Calculated properties

Formula, Space group, Method, Remark, Result
Br2 Na7 S1, P4/mmm, r2SCAN+rVV10, -, net moment per formula unit 0.00 μB
O8 V3 W1, Pmmm, PBE, another spin order may be lower, net moment 4.18 μB/formula unit
wurtzite-derived zinc silicon nitride, -, r2SCAN+D4, -, magnetic moment 0.00 μB/formula unit
Co1 Mn1 Pd3 Pt3, Pmm2, PBEsol, another spin order may be lower, magnetic moment per formula unit 7.69 μB
Pu1 Sn2, P6/mmm, PBEsol, another spin order may be lower, total spin moment 5.82 μB/formula unit
Fe2 O9 Sr3 Te1, P-3c1, HSE06, -, magnetic moment 0.00 μB/formula unit
Ga2 Hf1 S6 Zn1, C2/c, r2SCAN+rVV10, -, total magnetic moment per formula unit 0.00 μB
Mn2 Zn3 Zr1, P4/mmm, optB86b-vdW, not the ground state, total magnetic moment per formula unit 5.99 μB